First-principles data

SrMgAsO4F (C2/c), temperature: 300 by Boltzmann equation in PET-MAD, on a structure that the potential relaxed and DFT didn't -> mean phonon thermal conductivity κ_ph at 300 K from the Peierls-Boltzmann equation with a learned interatomic potential 2.90 W/m·K, largest principal value of the lattice thermal conductivity tensor at 300 K (machine learning interatomic potential, phonon BTE) 3.29 W/m·K, lowest principal lattice thermal conductivity (LTC) at 300 K from a phonon BTE calculation with a machine learning potential (MLP) 2.60 W/m·K, κ_L,max/κ_L,min at 300 K (MLIP, BTE) 1.27, average isotopically pure lattice thermal conductivity at 300 K (BTE, machine-learning potential) 2.92 W/m·K, average phonon broadening relative to mode frequency at 300 K from the BTE with a machine-learning force field 2.90 %
Ni2AsO4F (P21/c), temperature: 300 by Boltzmann equation in PET-OMat, on a structure that the potential relaxed and DFT didn't -> mean phonon thermal conductivity κ_ph at 300 K from the Peierls-Boltzmann equation with a learned interatomic potential 3.12 W/m·K, largest principal value of the lattice thermal conductivity tensor at 300 K (machine learning interatomic potential, phonon BTE) 3.41 W/m·K, lowest principal lattice thermal conductivity (LTC) at 300 K from a phonon BTE calculation with a machine learning potential (MLP) 2.75 W/m·K, κ_L,max/κ_L,min at 300 K (MLIP, BTE) 1.24, average isotopically pure lattice thermal conductivity at 300 K (BTE, machine-learning potential) 3.13 W/m·K, average phonon broadening relative to mode frequency at 300 K from the BTE with a machine-learning force field 2.45 %
Ca2VO3 (P-3m1), temperature: 300 by Boltzmann equation in PET-OMat, on a structure that the potential relaxed and DFT didn't -> mean phonon thermal conductivity κ_ph at 300 K from the Peierls-Boltzmann equation with a learned interatomic potential 18.40 W/m·K, largest principal value of the lattice thermal conductivity tensor at 300 K (machine learning interatomic potential, phonon BTE) 20.60 W/m·K, lowest principal lattice thermal conductivity (LTC) at 300 K from a phonon BTE calculation with a machine learning potential (MLP) 14.02 W/m·K, κ_L,max/κ_L,min at 300 K (MLIP, BTE) 1.47, average isotopically pure lattice thermal conductivity at 300 K (BTE, machine-learning potential) 18.92 W/m·K, average phonon broadening relative to mode frequency at 300 K from the BTE with a machine-learning force field 1.07 %
CaTiTaVCo2RuSb4 (R3m), temperature: 300 by Boltzmann equation in PET-MAD, on a structure that the potential relaxed and DFT didn't -> mean phonon thermal conductivity κ_ph at 300 K from the Peierls-Boltzmann equation with a learned interatomic potential 5.07 W/m·K, largest principal value of the lattice thermal conductivity tensor at 300 K (machine learning interatomic potential, phonon BTE) 6.50 W/m·K, lowest principal lattice thermal conductivity (LTC) at 300 K from a phonon BTE calculation with a machine learning potential (MLP) 2.20 W/m·K, κ_L,max/κ_L,min at 300 K (MLIP, BTE) 2.95, average isotopically pure lattice thermal conductivity at 300 K (BTE, machine-learning potential) 5.11 W/m·K, average phonon broadening relative to mode frequency at 300 K from the BTE with a machine-learning force field 0.88 %
ZnBe2O3 (Imm2), temperature: 300 by Boltzmann equation in PET-MAD, on a structure that the potential relaxed and DFT didn't -> mean phonon thermal conductivity κ_ph at 300 K from the Peierls-Boltzmann equation with a learned interatomic potential 39.62 W/m·K, largest principal value of the lattice thermal conductivity tensor at 300 K (machine learning interatomic potential, phonon BTE) 52.66 W/m·K, lowest principal lattice thermal conductivity (LTC) at 300 K from a phonon BTE calculation with a machine learning potential (MLP) 29.85 W/m·K, κ_L,max/κ_L,min at 300 K (MLIP, BTE) 1.76, average isotopically pure lattice thermal conductivity at 300 K (BTE, machine-learning potential) 41.89 W/m·K, average phonon broadening relative to mode frequency at 300 K from the BTE with a machine-learning force field 0.75 %
Na2NiO2 (Cmc21), temperature: 300 by Boltzmann equation in PET-MAD, on a structure that the potential relaxed and DFT didn't -> mean phonon thermal conductivity κ_ph at 300 K from the Peierls-Boltzmann equation with a learned interatomic potential 7.46 W/m·K, largest principal value of the lattice thermal conductivity tensor at 300 K (machine learning interatomic potential, phonon BTE) 16.47 W/m·K, lowest principal lattice thermal conductivity (LTC) at 300 K from a phonon BTE calculation with a machine learning potential (MLP) 2.73 W/m·K, κ_L,max/κ_L,min at 300 K (MLIP, BTE) 6.04, average isotopically pure lattice thermal conductivity at 300 K (BTE, machine-learning potential) 7.51 W/m·K, average phonon broadening relative to mode frequency at 300 K from the BTE with a machine-learning force field 2.36 %